Simulation summary

hybrid DFT (HSE06) predicts that LiMgPtSb (space group F-43m) has a unit cell volume (Z = 4) of 270.5 Å³.
DFT (r2SCAN) predicts that orthorhombic barium chromium oxide Ba<sub>5</sub>Cr<sub>2</sub>O<sub>7</sub> (space group Immm) has a unit-cell volume of 500.6 Å³ and a number of atoms in the cell of 28.
DFT (LDA) predicts that tetragonal BAlP<sub>2</sub> (space group P-4m2) has a volume of the unit cell of 61.44 Å³, a number of formula units Z of 1 and a volume per atom of 15.36 Å³.
r2SCAN+rVV10 gives orthorhombic cerium erbium telluride CeErTe<sub>3</sub> (space group Cmcm) a unit cell volume (20 atoms) of 652.8 Å³.